Computed values

In3Au8 in C2/m by r2SCAN meta-GGA -> states at the Fermi level 0.28 per eV per atom
amorphous silicon strontium yttrium oxynitride (Sr/(Si+Sr+Y) = 0.18, Y/(Si+Sr+Y) = 0.13, N/(N+O) = 0.05) by HSE06 hybrid DFT (remark: a learned potential made the glass) -> calculated gap with tail states 5.044 eV
SnVLa in P4/nmm by r2SCAN meta-GGA -> energy of formation -0.49 eV/atom
Pt3Pd3Cr2 in Pmmm by r2SCAN meta-GGA -> elastic constant (C11) 266 GPa, elastic constant (C12) 172 GPa, elastic constant (C13) 159 GPa, elastic constant (C22) 265 GPa, elastic constant (C23) 165 GPa, elastic constant (C33) 262 GPa
TiMnCoGe in F-43m, neutral Co-on-Ge antisite, 32-atom cell by r2SCAN meta-GGA -> mean outward shift of the defect site's first shell of neighbours -0.027 Å, largest shift of a host atom 0.061 Å
magnesium tungsten oxide (MgWO4) in C2/c by r²SCAN shifted to the HSE06 gap -> onset of direct absorption at 1 per μm 5.27 eV, calculated onset above band gap 0.12 eV, onset of direct absorption at 10 per μm 5.36 eV, direct absorption at 589 nm 0.00 per μm, efficiency of an ideal solar cell 0.5 μm thick by direct absorption 0.0 %
CuAg2LaF8 in P-1 by r2SCAN meta-GGA -> shear modulus 20.1 GPa, Young's modulus 54.9 GPa, Poisson ratio 0.37, density 5.44 g/cm³, hydrostatic bulk modulus 68.1 GPa, universal anisotropy index 0.61
VMoTe4 in P-6m2, [1-100] axis strained uniaxially by -4.5% by B3LYP -> net moment 0.17 μB/atom
Gd2CaTe4 in C2/m, temperature: 300 by Boltzmann equation in r²SCAN -> mean width of the phonons, as a share of their frequency, in r2SCAN at 300 K 1.4 %, share of the lattice thermal conductivity that is tunnelling between modes at 300 K by the Boltzmann equation in r2SCAN 2.78 %
RuZnLaBaO6 in I-4 by r2SCAN meta-GGA -> electron density of states mass 4.3 m_e, effective density of conduction states at 300 K 2.2e+20 per cm³, distance to the next conduction band of its spin 0.08 eV, hole mass 4.5 m_e, hole density of states mass 4.3 m_e, effective density of valence states at 300 K 2.3e+20 per cm³
GaNb2Hf2 in I4/mmm by DFT (PBEsol) -> lowest optical phonon at the zone centre (negative if imaginary) 81.72 cm⁻¹, resistivity from phonons at 300 K (in the basal plane) 23.30 μΩ cm, resistivity from phonons at 300 K (along c) 75.49 μΩ cm, electron-phonon coupling constant λ 0.699, electrons' mean free path at 300 K 3.137 nm
magnesium telluride (MgTe) in R-3m by r²SCAN+rVV10 -> rms displacement at 298 K (Mg, c) 0.155 Å, rms displacement at 298 K (Mg, perpendicular to c) 0.139 Å, rms displacement at 298 K (Te, c) 0.141 Å, rms displacement at 298 K (Te, perpendicular to c) 0.134 Å
InSr2SbO6 in P21/c by r2SCAN meta-GGA -> strongest Raman line 740 cm-1, strongest Raman line percent of area 43, strongest Raman line efficiency 110 ×10⁻⁹ per cm per sr, total Raman efficiency 250 ×10⁻⁹ per cm per sr, mean electronic permittivity 3.94
wurtzite aluminum nitride in P63mc, vacancy-Si pair (Va_{N}–Si_{Al}) by HSE06 hybrid DFT (remark: Si_Al–v_N(-4) may not be converged) -> net spin moment (charge -4) 0 μB
Mn2TlLiCl6 in C2/c by r²SCAN + spin-orbit coupling -> magnetic anisotropy constant 0.026 MJ/m³, magnetic anisotropy energy 0.022 meV per magnetic atom
CaS2C2O6F6 in R-3, biaxially strained by +1.2% in the (0001) plane by GW (G0W0 from HSE06) -> calculated band gap 10.63 eV
TaPt9Al2 in P4/mmm by r2SCAN meta-GGA -> plasma frequency 2.89 eV, rms Fermi velocity 3.46 ×10⁵ m/s, resistivity times mean free path 22.3 ×10⁻¹⁶ Ω m², lowest plasma frequency 2.85 eV, highest plasma frequency 2.96 eV, resistivity times mean free path along best axis 22.1 ×10⁻¹⁶ Ω m²
Mo2NCl7 in P-1 by r²SCAN+U+rVV10 -> hole mass (at 22° from a) 7.7 m_e, hole mass (at 13° from the normal to the ac plane) 13 m_e, hole mass (at 4° from [101]) 34 m_e
hafnium silicon selenide (HfSiSe) in P4/nmm by r²SCAN + spin-orbit coupling (remark: The undoped crystal's own electrons and holes change the coefficient by 10 μV/K or more up to 10²¹ per cm³ at 300 K, up to 10²¹ at 600 K and up to 10²¹ at 900 K, and the second set's often at heavier doping and lower temperature too. Those values, of which some even have their sign reversed, hang on the overlap, and on giving electrons and holes the same relaxation time. r2SCAN can close a real gap. HSE06 gives these bands no gap) -> undoped Seebeck coefficient with scattering by density of states (300 K) 5 μV/K, undoped Seebeck coefficient with scattering by density of states (600 K) 11 μV/K, undoped Seebeck coefficient with scattering by density of states (900 K) 16 μV/K
CsCN in R3m by SCAN -> density 3.52 g/cm³; vs experiment: CsCN (Pm-3m): density 3.34 g/cm³
Al2InBiS6 in C2/c, hole transport by HSE06 + spin-orbit coupling -> highest power factor over relaxation time (300 K) 4.5 ×10¹⁰ W/(m K² s), highest power factor over relaxation time (600 K) 11 ×10¹⁰ W/(m K² s), highest power factor over relaxation time (900 K) 15 ×10¹⁰ W/(m K² s)
Au5La4Ba in P4/mmm by r2SCAN meta-GGA -> shear modulus 19.5 GPa, Young's modulus 53.1 GPa, Poisson ratio 0.36, density 10 g/cm³, hydrostatic bulk modulus 62.6 GPa, universal anisotropy index 0.05
In2ZnLa4 in R-3m by r2SCAN meta-GGA -> shear modulus 13.8 GPa, Young's modulus 37.1 GPa, Poisson ratio 0.34, density 6.09 g/cm³, hydrostatic bulk modulus 39.9 GPa, universal anisotropy index 0.36
Ru2MoW in P4/mmm by HSE06 hybrid DFT -> volume 14.4 Å³/atom